DFT results

perovskite CrTbO3, 600 K | r²SCAN+U | lattice thermal conductivity κ_L of an individual 100 nm crystallite along the a axis 3.3 W/mK | b-axis κ_ph within one 100 nm crystallite 3.3 W/mK | lattice thermal conductivity along the c axis within a single 100 nm grain 3.1 W/mK